formula & space group & functional & result \\
\hline
cubic Ge₃P₄ & #227 & GGA-PBE & volume of the conventional unit cell (56 atoms) 1111 Å³; volume per atom 19.83 Å³ \\
tetragonal Pd₄Zn₃I & #139 & r²SCAN+rVV10 & unit cell volume (Z = 4) 550.7 Å³ \\
monoclinic AlIn₂GaO₄F₄ & #8 & SevenNet-0 (machine-learned potential) & conventional cell volume 335.6 Å³; number of formula units Z 2 \\
tetragonal ThRhGe & #109 & GGA-PBEsol & unit cell volume (Z = 4) 251.2 Å³; volume per atom 20.93 Å³ \\
monoclinic Al₂Si₂O₇ & #12 & HSE & unit cell volume 214.0 Å³; number of atoms in the cell 22 \\
BiVSiO6 & P-1 & r²SCAN+rVV10 & volume of the unit cell 250.9 Å³; number of formula units Z 2 \\
TbNi4In & F-43m & r²SCAN & cell volume 340.8 Å³; number of atoms in the cell 24 \\
W3Ru & Pm-3n & rMS-RPBEl & unit cell volume 123.2 Å³; number of formula units Z 2 \\
CuAg & P21/m & HSE & volume of the unit cell 59.89 Å³; number of atoms in the cell 4 \\
In3AlP3Sb & R3m & vdW-DF2 & unit cell volume (hexagonal axes, 24 atoms) 703.6 Å³ \\
rhombohedral LaY & #160 & GGA-PBE & cell volume V (hexagonal axes, Z = 9) 626.6 Å³ \\
tetragonal PbTeO₃ & - & r²SCANh & unit cell volume 344.0 Å³; number of formula units Z 4 \\
zinc-blende GaP & - & GGA-PBE & unit cell volume 167.9 Å³; number of formula units Z 4 \\
triclinic Cu₃SiO₃ & #1 & r²SCAN & unit cell volume 902.3 Å³; number of formula units Z 10 \\
tetragonal La₅IrS₄ & #87 & r²SCAN+rVV10 & volume of the conventional unit cell 517.2 Å³; number of atoms in the cell 20 \\
orthorhombic K₈HfTi₃O₁₂ & #38 & r²SCAN & unit cell volume 782.4 Å³; number of formula units Z 2 \\
monoclinic Mn₃Al₂SiO₁₀(OH)₂ & #6 & r²SCAN+rVV10 & unit cell volume 161.2 Å³; number of formula units Z 1 \\
triclinic In₂TaBr₆ & #2 & r²SCAN+rVV10 & conventional cell volume 279.1 Å³; number of atoms in the cell 9 \\
orthorhombic Sn₃SiO₅ & #62 & r²SCAN+rVV10 & cell volume V 603.7 Å³; number of formula units Z 4; volume per atom 16.77 Å³ \\
monoclinic CdHgMg₂SSe₃ & #8 & HSE & conventional cell volume (32 atoms) 860.1 Å³ \\
rhombohedral Ga₂Al₂PAs₃ & #160 & PET-MAD-S 1.6 (machine-learned potential) & conventional cell volume (hexagonal axes) 532.8 Å³; number of formula units Z 3 \\
Ba2HfOS3 & P4/nmm & r²SCAN & unit cell volume 356.9 Å³; number of atoms in the cell 14; volume per atom 25.49 Å³ \\
monoclinic TcCCl₇ & #9 & r²SCAN+rVV10 & volume of the conventional unit cell (72 atoms) 1732 Å³; volume per atom 24.06 Å³ \\
Sb & Im-3m & SevenNet-l3i5 (machine-learned potential) & unit-cell volume (2 atoms) 54.88 Å³; volume per atom 27.44 Å³ \\